Simulation summary

According to r2SCAN+rVV10, Bi3Se4 (0001)/Ba2TiSi2O8 (100) (remark: this method failed a lab check: work of separation) has a work of separation of 0.393 J/m².
At the r2SCAN level, Ni9Sc2Ti in P4/mmm shows a field gradient Vzz (Sc) of 0.07 ×10²¹ V/m², a field gradient's asymmetry (Sc) of 0.00, a quadrupole coupling size (Sc) of 0.354 MHz, a highest NQR line (Sc) of 0.076 MHz, a field gradient Vzz (Ti) of -0.32 ×10²¹ V/m² and a field gradient's asymmetry (Ti) of 0.00.
According to r2SCAN, In6Mg5 in P-1 has a colour CIELAB (L*) of 89, a colour CIELAB (a*) of -1, a colour CIELAB (b*) of -3 and a colour CIELAB (C*) of 4.
According to r2SCAN+D3(BJ), HfSe6Sn2 in P-3m1 has a lowest optical phonon at the zone centre (negative if imaginary) of 16.97 cm⁻¹.
At the r2SCAN level, Sc2IrGa8 in P4/mmm shows an energy of formation of -0.5 eV per atom.
According to r2SCAN+rVV10, C16H12N4O4Zn in C2/c has a nearest neighbours (C–H) of 1.08 Å, a nearest neighbours (C–O) of 1.24 Å, a nearest neighbours (C–N) of 1.32 Å, a nearest neighbours (C–C) of 1.33 Å and a nearest neighbours (Zn–O) of 1.97 Å.
According to r2SCAN+rVV10, C13H15N2O5PS in P-1 has an electron density of states mass of 10 m_e, an effective density of conduction states at 300 K of 8.4e+20 per cm³, a distance to the next conduction band of 0.07 eV, a hole mass of 5.7 m_e, a hole density of states mass of 7.5 m_e and an effective density of valence states at 300 K of 5.1e+20 per cm³.
At the r2SCAN+U level, MnFe3Cr2(PO4)6 in P1 shows a bulk modulus of 156 GPa.
At the r2SCAN+rVV10 and HSE06 level, C4H6CuO5 in Pmn2_1 shows an elastic constant (C11) of 79.0 GPa, an elastic constant (C12) of 14.7 GPa, an elastic constant (C13) of 24.1 GPa, an elastic constant (C22) of 26.2 GPa, an elastic constant (C23) of 12.1 GPa and an elastic constant (C33) of 24.7 GPa.
At the r2SCAN level, O2Zr in P4_2/nmc (under 20 GPa) shows a shear modulus (Hill average) of 120.4 GPa, a Young's modulus (Hill average) of 317.2 GPa, an elastic constant C11 of 494.6 GPa, an elastic constant C12 of 306.9 GPa and an elastic constant C13 of 134.3 GPa. As measured, O2Zr (baddeleyite, P21/c) at ambient pressure has a shear modulus of 97 GPa. As measured, O2Zr (tetragonal (Y-TZP), P42/nmc) at ambient pressure has a Young's modulus of 200 GPa (ceramic, yttria-stabilised).
At the r2SCAN+U level, O6PuSr2U in P2_1/c shows a calculated least direct gap of 0.76 eV and a calculated band gap with spin-orbit coupling of 0.50 eV.
According to DD-RSH-CAM, the Ti_{i} defect in tetragonal O3PbTi in P4mm has a zero phonon line (electron capture at charge +4) of 2.16 eV and an emission width at 300 K (electron capture at charge +4) of 0.66 eV.
At the r2SCAN level, Al4AuFe3 in P4/mmm shows a states at the Fermi level of 0.61 per eV per atom.
At the r2SCAN+U level, the (0 0 1) trirutile CoO6Ta2 surface (outermost layer half a plane of CoO2, subsurface TaO2) shows an outer atoms move out from slab middle (Co) of 0.07 Å and an outer atoms move out from slab middle (O) of 0.08 Å.
According to r2SCAN+rVV10, SSe2Zr in P2_1/m has a mean Bader basin volume (Zr) of 12.9 Å³, a mean Bader basin volume (Se) of 27.1 Å³ and a mean Bader basin volume (S) of 24.9 Å³.
According to r2SCAN, SeTi2 in C2/m has an elastic constant (C46) of 0.5 GPa.
At the HSE06 level, Pd5SbTi in P4/mmm shows a lowest optical phonon at the zone centre (negative if imaginary) of 98.08 cm⁻¹.
At the r2SCAN level, the neutral v_{Bi} defect in AuBi2La in P4/nmm shows a change of the net moment by a vacancy of 0.00 μB.
According to r2SCAN+U, SrCrF5 in C2/c has a calculated band gap of 3.3 eV.
At the r2SCAN+rVV10 level, I41/amd Mo2N(101) on Pnma LaLuO3(111) shows a shortest distance across of 1.97 Å.
According to r2SCAN+U, NaO6PuSr2 in P2_1/c has an energy above hull of 0.0 meV/atom and a density of 6.09 g/cm³.
According to r2SCAN+rVV10, KFe4HC13O13 in Cc has an elastic constant (C44) of 8.3 GPa, an elastic constant (C55) of 9.2 GPa, an elastic constant (C66) of 4.8 GPa, an elastic constant (C15) of 0.5 GPa, an elastic constant (C25) of -0.3 GPa and an elastic constant (C35) of 0.7 GPa.
At the PBE0 level, AgMg8O32P8Sr3 in P-1 shows a volume of 14 Å³ per atom.
According to PET-OMAD-S (machine-learned potential), CaMg2La in Fm-3m has a volume of 30 Å³ per atom.